First-principles data

According to DFT (r2SCAN), Zn2GaPN4 (I-4, No. 82) has a percent change of axes for 1 percent of volume (a) of 0.34 and a percent change of axes for 1 percent of volume (c) of 0.32.